Calculated properties

r²SCAN predicts that Ge$_{2}$PtRhSr (I$\bar{4}$m2) has a heat of formation of -0.80 eV atom⁻¹.
HSE06 gives Cu$_{3}$H$_{4}$Li (Pnma) a heat of formation of -0.08 eV atom⁻¹.
r²SCAN+rVV10 predicts that C$_{14}$H$_{8}$Fe$_{2}$N$_{2}$O$_{8}$Se$_{2}$ (P2$_{1}$) has a heat of formation of -0.32 eV atom⁻¹.
r²SCAN gives Li$_{3}$Nb$_{4}$O$_{12}$ (P1) a heat of formation of -2.66 eV atom⁻¹.